Computed values

Q: What does HSE06 + spin-orbit coupling give for hole transport in Ba2Si5N8 in Pmn21?
A: The 600 K Seebeck coefficient when doped to 1e+18 carriers per cubic centimeter is 737 uV/K, the 600 K Seebeck coefficient when doped to 1e+19 carriers per cubic centimeter is 538 uV/K, the 600 K Seebeck coefficient when doped to 1e+20 carriers per cubic centimeter is 340 uV/K and the 600 K Seebeck coefficient when doped to 1e+21 carriers per cubic centimeter is 142 uV/K.

Q: What does r2SCAN + spin-orbit coupling give for electrons in Ba2MgSi2O7 in P-421m?
A: The 600 K Seebeck coefficient when doped to 1e+18 carriers per cubic centimeter is -491 uV/K, the 600 K Seebeck coefficient when doped to 1e+19 carriers per cubic centimeter is -295 uV/K and the 600 K Seebeck coefficient when doped to 1e+20 carriers per cubic centimeter is -123 uV/K.

Q: What does r2SCAN + spin-orbit coupling give for hole transport in NaZnAs in P4/nmm (remark: The undoped crystal's own electrons and holes change the coefficient by 10 μV/K or more up to 10¹⁸ per cm³ at 900 K, and the second set's often at heavier doping and lower temperature too. Those values hang on the gap, and on giving electrons and holes the same relaxation time. r2SCAN usually makes a gap too narrow)?
A: The 600 K Seebeck coefficient when doped to 1e+18 carriers per cubic centimeter is 633 uV/K, the 600 K Seebeck coefficient when doped to 1e+19 carriers per cubic centimeter is 437 uV/K, the 600 K Seebeck coefficient when doped to 1e+20 carriers per cubic centimeter is 254 uV/K and the 600 K Seebeck coefficient when doped to 1e+21 carriers per cubic centimeter is 101 uV/K.

Task: estimate the HSE06 + spin-orbit coupling result for electrons in CaP2 in P21/c.
Answer: 600 K Seebeck coefficient when doped to 1e+18 carriers per cubic centimeter -648 uV/K, 600 K Seebeck coefficient when doped to 1e+19 carriers per cubic centimeter -451 uV/K, 600 K Seebeck coefficient when doped to 1e+20 carriers per cubic centimeter -262 uV/K and 600 K Seebeck coefficient when doped to 1e+21 carriers per cubic centimeter -108 uV/K

Q: What does r2SCAN + spin-orbit coupling give for holes in Rb2KInF6 in P21/c (remark: The holes are so heavy that they may hop rather than move in bands, which the calculation assumes)?
A: The 600 K Seebeck coefficient when doped to 1e+18 carriers per cubic centimeter is 873 uV/K, the 600 K Seebeck coefficient when doped to 1e+19 carriers per cubic centimeter is 674 uV/K, the 600 K Seebeck coefficient when doped to 1e+20 carriers per cubic centimeter is 476 uV/K and the 600 K Seebeck coefficient when doped to 1e+21 carriers per cubic centimeter is 277 uV/K.

Task: estimate the HSE06 + spin-orbit coupling result for electron transport in Ca3TeS2 in P-3m1.
Answer: 600 K Seebeck coefficient when doped to 1e+18 carriers per cubic centimeter -581 uV/K, 600 K Seebeck coefficient when doped to 1e+19 carriers per cubic centimeter -384 uV/K, 600 K Seebeck coefficient when doped to 1e+20 carriers per cubic centimeter -195 uV/K and 600 K Seebeck coefficient when doped to 1e+21 carriers per cubic centimeter -60 uV/K

Task: estimate the HSE06 + spin-orbit coupling result for holes in Sr3Ta6Si4O26 in P-62m (remark: The holes are so heavy that they may hop rather than move in bands, which the calculation assumes).
Answer: 600 K Seebeck coefficient when doped to 1e+18 carriers per cubic centimeter 802 uV/K, 600 K Seebeck coefficient when doped to 1e+19 carriers per cubic centimeter 604 uV/K, 600 K Seebeck coefficient when doped to 1e+20 carriers per cubic centimeter 405 uV/K and 600 K Seebeck coefficient when doped to 1e+21 carriers per cubic centimeter 200 uV/K

Task: estimate the HSE06 + spin-orbit coupling result for electrons in SrBi2O6 in P-31m.
Answer: 600 K Seebeck coefficient when doped to 1e+18 carriers per cubic centimeter -473 uV/K, 600 K Seebeck coefficient when doped to 1e+19 carriers per cubic centimeter -278 uV/K and 600 K Seebeck coefficient when doped to 1e+20 carriers per cubic centimeter -111 uV/K

Task: estimate the r2SCAN + spin-orbit coupling result for hole transport in Ba3GeO in Pnma (remark: The undoped crystal's own electrons and holes change the coefficient by 10 μV/K or more up to 10¹⁹ per cm³ at 600 K and up to 10²⁰ at 900 K, and the second set's often at heavier doping and lower temperature too. Those values hang on the gap, and on giving electrons and holes the same relaxation time. r2SCAN usually makes a gap too narrow. HSE06 gives these bands a gap of 0.57 eV).
Answer: 600 K Seebeck coefficient when doped to 1e+18 carriers per cubic centimeter 212 uV/K, 600 K Seebeck coefficient when doped to 1e+19 carriers per cubic centimeter 451 uV/K, 600 K Seebeck coefficient when doped to 1e+20 carriers per cubic centimeter 275 uV/K and 600 K Seebeck coefficient when doped to 1e+21 carriers per cubic centimeter 108 uV/K

Task: estimate the r2SCAN + spin-orbit coupling result for electron transport in ScCuSi in P-62m (remark: The undoped crystal's own electrons and holes change the coefficient by 10 μV/K or more up to 10²¹ per cm³ at 300 K, up to 10²¹ at 600 K and up to 10²¹ at 900 K, and the second set's often at heavier doping and lower temperature too. Those values hang on the overlap, and on giving electrons and holes the same relaxation time. r2SCAN can close a real gap. HSE06 gives these bands no gap).
Answer: 600 K Seebeck coefficient when doped to 1e+18 carriers per cubic centimeter -10 uV/K, 600 K Seebeck coefficient when doped to 1e+19 carriers per cubic centimeter -10 uV/K, 600 K Seebeck coefficient when doped to 1e+20 carriers per cubic centimeter -10 uV/K and 600 K Seebeck coefficient when doped to 1e+21 carriers per cubic centimeter -8 uV/K

Q: What does HSE06 + spin-orbit coupling give for hole transport in indium oxychloride in Pmmn?
A: The 600 K Seebeck coefficient when doped to 1e+18 carriers per cubic centimeter is 788 uV/K, the 600 K Seebeck coefficient when doped to 1e+19 carriers per cubic centimeter is 589 uV/K, the 600 K Seebeck coefficient when doped to 1e+20 carriers per cubic centimeter is 391 uV/K and the 600 K Seebeck coefficient when doped to 1e+21 carriers per cubic centimeter is 194 uV/K.

Task: estimate the r2SCAN + spin-orbit coupling result for hole transport in KBBF in R32.
Answer: 600 K Seebeck coefficient when doped to 1e+18 carriers per cubic centimeter 795 uV/K, 600 K Seebeck coefficient when doped to 1e+19 carriers per cubic centimeter 597 uV/K, 600 K Seebeck coefficient when doped to 1e+20 carriers per cubic centimeter 398 uV/K and 600 K Seebeck coefficient when doped to 1e+21 carriers per cubic centimeter 203 uV/K

Q: What does r2SCAN + spin-orbit coupling give for electron transport in argyrodite Li6O(PO4)Cl?
A: The 600 K Seebeck coefficient when doped to 1e+18 carriers per cubic centimeter is -514 uV/K, the 600 K Seebeck coefficient when doped to 1e+19 carriers per cubic centimeter is -318 uV/K and the 600 K Seebeck coefficient when doped to 1e+20 carriers per cubic centimeter is -140 uV/K.

Task: estimate the HSE06 + spin-orbit coupling result for electron transport in CaPdTeO6 in P-31c.
Answer: 600 K Seebeck coefficient when doped to 1e+18 carriers per cubic centimeter -825 uV/K, 600 K Seebeck coefficient when doped to 1e+19 carriers per cubic centimeter -626 uV/K, 600 K Seebeck coefficient when doped to 1e+20 carriers per cubic centimeter -428 uV/K and 600 K Seebeck coefficient when doped to 1e+21 carriers per cubic centimeter -226 uV/K

Task: estimate the r2SCAN + spin-orbit coupling result for electrons in Cu2ZnSnTe3Se in Cm (remark: The undoped crystal's own electrons and holes change the coefficient by 10 μV/K or more up to 10¹⁹ per cm³ at 300 K, up to 10²⁰ at 600 K and up to 10²⁰ at 900 K, and the second set's often at heavier doping and lower temperature too. Those values, of which some even have their sign reversed, hang on the overlap, and on giving electrons and holes the same relaxation time. r2SCAN can close a real gap. HSE06 gives these bands a gap of 0.27 eV).
Answer: 600 K Seebeck coefficient when doped to 1e+18 carriers per cubic centimeter -8 uV/K, 600 K Seebeck coefficient when doped to 1e+19 carriers per cubic centimeter -18 uV/K, 600 K Seebeck coefficient when doped to 1e+20 carriers per cubic centimeter -79 uV/K and 600 K Seebeck coefficient when doped to 1e+21 carriers per cubic centimeter -48 uV/K

Task: estimate the r2SCAN + spin-orbit coupling result for electron transport in Nb2Rh2GaSb in I-42d (remark: The undoped crystal's own electrons and holes change the coefficient by 10 μV/K or more up to 10¹⁸ per cm³ at 600 K and up to 10¹⁹ at 900 K, and the second set's often at heavier doping and lower temperature too. Those values hang on the gap, and on giving electrons and holes the same relaxation time. HSE06 gives these bands a gap of 0.91 eV).
Answer: 600 K Seebeck coefficient when doped to 1e+18 carriers per cubic centimeter -464 uV/K, 600 K Seebeck coefficient when doped to 1e+19 carriers per cubic centimeter -338 uV/K, 600 K Seebeck coefficient when doped to 1e+20 carriers per cubic centimeter -163 uV/K and 600 K Seebeck coefficient when doped to 1e+21 carriers per cubic centimeter -46 uV/K

Q: What does HSE06 + spin-orbit coupling give for hole transport in AgBSe2 in C2/c?
A: The 600 K Seebeck coefficient when doped to 1e+18 carriers per cubic centimeter is 617 uV/K, the 600 K Seebeck coefficient when doped to 1e+19 carriers per cubic centimeter is 419 uV/K, the 600 K Seebeck coefficient when doped to 1e+20 carriers per cubic centimeter is 228 uV/K and the 600 K Seebeck coefficient when doped to 1e+21 carriers per cubic centimeter is 67 uV/K.

Task: estimate the r2SCAN + spin-orbit coupling result for hole transport in SrCaO2 in P4/mmm.
Answer: 600 K Seebeck coefficient when doped to 1e+18 carriers per cubic centimeter 829 uV/K, 600 K Seebeck coefficient when doped to 1e+19 carriers per cubic centimeter 631 uV/K, 600 K Seebeck coefficient when doped to 1e+20 carriers per cubic centimeter 434 uV/K and 600 K Seebeck coefficient when doped to 1e+21 carriers per cubic centimeter 249 uV/K

Task: estimate the r2SCAN + spin-orbit coupling result for electron transport in Zr3Sn2S8 in C2/m (remark: The undoped crystal's own electrons and holes change the coefficient by 10 μV/K or more up to 10¹⁸ per cm³ at 600 K and up to 10¹⁹ at 900 K, and the second set's often at heavier doping and lower temperature too. Those values hang on the gap, and on giving electrons and holes the same relaxation time. r2SCAN usually makes a gap too narrow. HSE06 gives these bands a gap of 1.03 eV).
Answer: 600 K Seebeck coefficient when doped to 1e+18 carriers per cubic centimeter -556 uV/K, 600 K Seebeck coefficient when doped to 1e+19 carriers per cubic centimeter -392 uV/K, 600 K Seebeck coefficient when doped to 1e+20 carriers per cubic centimeter -215 uV/K and 600 K Seebeck coefficient when doped to 1e+21 carriers per cubic centimeter -90 uV/K

Q: What does HSE06 + spin-orbit coupling give for holes in Zn4BeS5 in I-4m2?
A: The 600 K Seebeck coefficient when doped to 1e+18 carriers per cubic centimeter is 637 uV/K, the 600 K Seebeck coefficient when doped to 1e+19 carriers per cubic centimeter is 440 uV/K, the 600 K Seebeck coefficient when doped to 1e+20 carriers per cubic centimeter is 249 uV/K and the 600 K Seebeck coefficient when doped to 1e+21 carriers per cubic centimeter is 98 uV/K.

Q: What does r2SCAN + spin-orbit coupling give for electron transport in AuGe2S2 in C2/m (remark: The undoped crystal's own electrons and holes change the coefficient by 10 μV/K or more up to 10²¹ per cm³ at 300 K, up to 10²¹ at 600 K and up to 10²¹ at 900 K, and the second set's often at heavier doping and lower temperature too. Those values, of which some even have their sign reversed, hang on the overlap, and on giving electrons and holes the same relaxation time. r2SCAN can close a real gap. HSE06 gives these bands no gap)?
A: The 600 K Seebeck coefficient when doped to 1e+18 carriers per cubic centimeter is 26 uV/K, the 600 K Seebeck coefficient when doped to 1e+19 carriers per cubic centimeter is 26 uV/K, the 600 K Seebeck coefficient when doped to 1e+20 carriers per cubic centimeter is 26 uV/K and the 600 K Seebeck coefficient when doped to 1e+21 carriers per cubic centimeter is 16 uV/K.

Q: What does HSE06 + spin-orbit coupling give for electron transport in GeSi7O16 in P3121?
A: The 600 K Seebeck coefficient when doped to 1e+18 carriers per cubic centimeter is -503 uV/K, the 600 K Seebeck coefficient when doped to 1e+19 carriers per cubic centimeter is -308 uV/K and the 600 K Seebeck coefficient when doped to 1e+20 carriers per cubic centimeter is -135 uV/K.

Task: estimate the r2SCAN + spin-orbit coupling result for electron transport in Sr2ZnTeO6 in C2/m.
Answer: 600 K Seebeck coefficient when doped to 1e+18 carriers per cubic centimeter -453 uV/K, 600 K Seebeck coefficient when doped to 1e+19 carriers per cubic centimeter -259 uV/K and 600 K Seebeck coefficient when doped to 1e+20 carriers per cubic centimeter -97 uV/K

Task: estimate the r2SCAN + spin-orbit coupling result for hole transport in Na2CuAs in Cmcm (remark: The undoped crystal's own electrons and holes change the coefficient by 10 μV/K or more up to 10¹⁹ per cm³ at 900 K, and the second set's often at heavier doping and lower temperature too. Those values hang on the gap, and on giving electrons and holes the same relaxation time. r2SCAN usually makes a gap too narrow. HSE06 gives these bands a gap of 1.27 eV).
Answer: 600 K Seebeck coefficient when doped to 1e+18 carriers per cubic centimeter 668 uV/K, 600 K Seebeck coefficient when doped to 1e+19 carriers per cubic centimeter 471 uV/K, 600 K Seebeck coefficient when doped to 1e+20 carriers per cubic centimeter 278 uV/K and 600 K Seebeck coefficient when doped to 1e+21 carriers per cubic centimeter 100 uV/K

Q: What does HSE06 + spin-orbit coupling give for electrons in BaAu2 in P6/mmm?
A: The 600 K Seebeck coefficient when doped to 1e+18 carriers per cubic centimeter is -12 uV/K, the 600 K Seebeck coefficient when doped to 1e+19 carriers per cubic centimeter is -12 uV/K, the 600 K Seebeck coefficient when doped to 1e+20 carriers per cubic centimeter is -12 uV/K and the 600 K Seebeck coefficient when doped to 1e+21 carriers per cubic centimeter is -11 uV/K.

Task: estimate the r2SCAN + spin-orbit coupling result for holes in Na5MoO4N in Cmcm (remark: The holes are so heavy that they may hop rather than move in bands, which the calculation assumes).
Answer: 600 K Seebeck coefficient when doped to 1e+18 carriers per cubic centimeter 864 uV/K, 600 K Seebeck coefficient when doped to 1e+19 carriers per cubic centimeter 665 uV/K, 600 K Seebeck coefficient when doped to 1e+20 carriers per cubic centimeter 468 uV/K and 600 K Seebeck coefficient when doped to 1e+21 carriers per cubic centimeter 275 uV/K

Q: What does HSE06 + spin-orbit coupling give for electron transport in CuAu-ordered InAlAs2?
A: The 600 K Seebeck coefficient when doped to 1e+18 carriers per cubic centimeter is -294 uV/K, the 600 K Seebeck coefficient when doped to 1e+19 carriers per cubic centimeter is -127 uV/K and the 600 K Seebeck coefficient when doped to 1e+20 carriers per cubic centimeter is -90 uV/K.

Task: estimate the HSE06 + spin-orbit coupling result for holes in GeSi2S6 in C2/c.
Answer: 600 K Seebeck coefficient when doped to 1e+18 carriers per cubic centimeter 638 uV/K, 600 K Seebeck coefficient when doped to 1e+19 carriers per cubic centimeter 440 uV/K, 600 K Seebeck coefficient when doped to 1e+20 carriers per cubic centimeter 249 uV/K and 600 K Seebeck coefficient when doped to 1e+21 carriers per cubic centimeter 90 uV/K

Q: What does HSE06 + spin-orbit coupling give for electron transport in La2MgZnS5 in Cmc21?
A: The 600 K Seebeck coefficient when doped to 1e+18 carriers per cubic centimeter is -529 uV/K, the 600 K Seebeck coefficient when doped to 1e+19 carriers per cubic centimeter is -332 uV/K, the 600 K Seebeck coefficient when doped to 1e+20 carriers per cubic centimeter is -150 uV/K and the 600 K Seebeck coefficient when doped to 1e+21 carriers per cubic centimeter is -33 uV/K.

Q: What does r2SCAN + spin-orbit coupling give for electron transport in lithium hexafluoroarsenate in R-3?
A: The 600 K Seebeck coefficient when doped to 1e+18 carriers per cubic centimeter is -607 uV/K, the 600 K Seebeck coefficient when doped to 1e+19 carriers per cubic centimeter is -409 uV/K, the 600 K Seebeck coefficient when doped to 1e+20 carriers per cubic centimeter is -219 uV/K and the 600 K Seebeck coefficient when doped to 1e+21 carriers per cubic centimeter is -74 uV/K.

Task: estimate the r2SCAN + spin-orbit coupling result for electron transport in InPSe3S in P1.
Answer: 600 K Seebeck coefficient when doped to 1e+18 carriers per cubic centimeter -577 uV/K, 600 K Seebeck coefficient when doped to 1e+19 carriers per cubic centimeter -380 uV/K, 600 K Seebeck coefficient when doped to 1e+20 carriers per cubic centimeter -194 uV/K and 600 K Seebeck coefficient when doped to 1e+21 carriers per cubic centimeter -80 uV/K

Q: What does r2SCAN + spin-orbit coupling give for hole transport in CaAs in P-62m (remark: The undoped crystal's own electrons and holes change the coefficient by 10 μV/K or more up to 10¹⁹ per cm³ at 300 K, up to 10²⁰ at 600 K and up to 10²⁰ at 900 K, and the second set's often at heavier doping and lower temperature too. Those values, of which some even have their sign reversed, hang on the gap, and on giving electrons and holes the same relaxation time. r2SCAN can close a real gap. HSE06 gives these bands a gap of 0.27 eV)?
A: The 600 K Seebeck coefficient when doped to 1e+18 carriers per cubic centimeter is -141 uV/K, the 600 K Seebeck coefficient when doped to 1e+19 carriers per cubic centimeter is -119 uV/K, the 600 K Seebeck coefficient when doped to 1e+20 carriers per cubic centimeter is 82 uV/K and the 600 K Seebeck coefficient when doped to 1e+21 carriers per cubic centimeter is 57 uV/K.